Simulation summary

[r2SCAN] trigonal CsAsTeO6 (No. 149): cell volume V (Z = 1) = 150.8 Å³
[TM] monoclinic Al3TaTi2 (No. 10): unit cell volume (6 atoms) = 96.03 Å³, volume per atom = 16.00 Å³